According to r²SCAN, Sn6GaBa2 (space group Fm-3m, no. 225) has a field gradient Vzz (Ba) of 0.00 ×10²¹ V/m², a field gradient Vzz (Ga) of 0.00 ×10²¹ V/m², a field gradient Vzz (Sn) of 3.29 ×10²¹ V/m² and a field gradient's asymmetry (Sn) of 0.00.

According to r²SCAN, Rh2MgSrGe2 (space group P4mm, no. 99) has a field gradient Vzz (Sr) of -6.47 ×10²¹ V/m², a field gradient's asymmetry (Sr) of 0.00, a quadrupole coupling size (Sr) of 47.7 MHz, a highest NQR line (Sr) of 7.95 MHz, a field gradient Vzz (Mg) of -0.45 ×10²¹ V/m² and a field gradient's asymmetry (Mg) of 0.00.

At the r²SCAN level, MgYLiCl6 (space group P-31c, no. 163) shows a field gradient Vzz (Li) of -0.007 ×10²¹ V/m², a field gradient's asymmetry (Li) of 0.00, a quadrupole coupling size (Li) of 0.0072 MHz, a highest NQR line (Li) of 0.0036 MHz, a field gradient Vzz (Y) of 2.27 ×10²¹ V/m² and a field gradient's asymmetry (Y) of 0.00.

At the r²SCAN+rVV10 level, C18H16N2S2 (space group P21/c) shows a field gradient Vzz (N) of -9.23 ×10²¹ V/m², a field gradient's asymmetry (N) of 0.25, a quadrupole coupling size (N) of 4.56 MHz, a highest NQR line (N) of 3.71 MHz, a field gradient Vzz (S) of -22.7 ×10²¹ V/m² and a field gradient's asymmetry (S) of 0.78.

At the r²SCAN+rVV10 level, ZnCdTeSe (space group Cc, no. 9) shows a field gradient Vzz (Cd) of 1.89 ×10²¹ V/m², a field gradient's asymmetry (Cd) of 0.36, a field gradient Vzz (Zn) of -0.97 ×10²¹ V/m², a field gradient's asymmetry (Zn) of 0.32, a quadrupole coupling size (Zn) of 2.86 MHz and a highest NQR line (Zn) of 0.841 MHz.

According to r²SCAN, MoNi4 (space group I4/m) has a field gradient Vzz (Mo) of -1.58 ×10²¹ V/m², a field gradient's asymmetry (Mo) of 0.00, a quadrupole coupling size (Mo) of 0.841 MHz, a highest NQR line (Mo) of 0.252 MHz, a field gradient Vzz (Ni) of -1.82 ×10²¹ V/m² and a field gradient's asymmetry (Ni) of 0.53.

At the r²SCAN+rVV10 level, YNaSe2 (space group R-3m, no. 166) shows a field gradient Vzz (Na) of -0.087 ×10²¹ V/m², a field gradient's asymmetry (Na) of 0.00, a quadrupole coupling size (Na) of 0.220 MHz, a highest NQR line (Na) of 0.110 MHz, a field gradient Vzz (Y) of 0.68 ×10²¹ V/m² and a field gradient's asymmetry (Y) of 0.00.

At the r²SCAN level, Zn6Mg2Sc (space group P6/mmm, no. 191) shows a field gradient Vzz (Sc) of -0.30 ×10²¹ V/m², a field gradient's asymmetry (Sc) of 0.00, a quadrupole coupling size (Sc) of 1.57 MHz, a highest NQR line (Sc) of 0.337 MHz, a field gradient Vzz (Mg) of -0.29 ×10²¹ V/m² and a field gradient's asymmetry (Mg) of 0.00.